First-principles data

Within r²SCAN, tetragonal LaMoGa [No. 129] is found to have a volume of the conventional unit cell (Z = 2) of 135.5 Å³. CuAg2Zn4 [C2/m] was studied in r²SCAN, where its volume of the conventional unit cell (14 atoms) equals 210.7 Å³. tetragonal Sr2Ce2Ge2O [No. 139] was studied in r²SCAN, where its volume of the conventional unit cell (Z = 2) equals 385.6 Å³ and its volume per atom equals 27.54 Å³. orthorhombic HfZr2NbO8 [No. 25] was studied in GGA-PBEsol, where its volume of the conventional unit cell equals 129.6 Å³ and its number of atoms in the cell equals 12. cubic NaSrPbNbO6 [No. 216] was studied in HSE, where its volume of the conventional unit cell (40 atoms) equals 541.7 Å³. Within GGA-PBEsol, orthorhombic NbAu2 [No. 63] is found to have a volume of the conventional unit cell of 203.2 Å³, a number of formula units Z of 4 and a volume per atom of 16.93 Å³. Within r²SCAN, monoclinic Sb3O4F [No. 13] is found to have a volume of the conventional unit cell of 263.8 Å³ and a number of atoms in the cell of 16. Within r²SCAN, monoclinic InPbI2Br [No. 8] is found to have a volume of the conventional unit cell (Z = 4) of 837.5 Å³. Within PET-OMat-S (machine-learned potential), hexagonal LaIrCu [No. 187] is found to have a volume of the conventional unit cell (3 atoms) of 63.61 Å³ and a volume per atom of 21.20 Å³. Within PET-OMat-S (machine-learned potential), K2SI3Br3 [Fmm2] is found to have a volume of the conventional unit cell (36 atoms) of 1321 Å³. Within r²SCAN, trigonal Al3As2Sb [No. 157] is found to have a volume of the conventional unit cell (Z = 2) of 299.5 Å³. orthorhombic Sr3Ag2Ga9 [No. 71] was studied in r²SCAN, where its volume of the conventional unit cell (28 atoms) equals 583.0 Å³. hexagonal chromium monohydride [No. 194] was studied in vdW-DF3-opt2, where its volume of the conventional unit cell equals 26.44 Å³, its number of formula units Z equals 2 and its volume per atom equals 6.610 Å³. Within GGA-PBE, rhombohedral GePbC2 [No. 160] is found to have a volume of the conventional unit cell (hexagonal axes, Z = 3) of 217.5 Å³. ZrCuIn [P63mc] was studied in GGA-PBEsol, where its volume of the conventional unit cell (Z = 2) equals 110.8 Å³. SnGe3S2Te2 [R-3m] was studied in r²SCAN, where its volume of the conventional unit cell (hexagonal axes) equals 581.1 Å³, its number of formula units Z equals 3 and its volume per atom equals 24.21 Å³. cubic AgIn5S8 [No. 216] was studied in HSE, where its volume of the conventional unit cell equals 1286 Å³ and its number of atoms in the cell equals 56. RuRh3In4 [R3] was studied in r2SCAN+rVV10, where its volume of the conventional unit cell (hexagonal axes) equals 404.9 Å³ and its number of formula units Z equals 3. SrBiAuTe3 [P21/m] was studied in r2SCAN+rVV10, where its volume of the conventional unit cell (12 atoms) equals 384.0 Å³. Within r2SCAN-L, cubic CrMn2Ga [No. 225] (remark: doubtful) is found to have a volume of the conventional unit cell (16 atoms) of 217.9 Å³. cubic AcPt3S4 [No. 223] was studied in r2SCAN+rVV10, where its volume of the conventional unit cell equals 311.8 Å³ and its number of formula units Z equals 2. orthorhombic Ti4Fe2As3 [No. 38] was studied in PET-OMat-S (machine-learned potential), where its volume of the conventional unit cell equals 263.7 Å³ and its number of formula units Z equals 2. Within r²SCAN, trigonal Mg4GaB4N [No. 164] is found to have a volume of the conventional unit cell (10 atoms) of 117.6 Å³. Within PET-MAD-S 1.6 (machine-learned potential), trigonal CaSn2Te3 [No. 164] is found to have a volume of the conventional unit cell of 196.3 Å³ and a number of formula units Z of 1.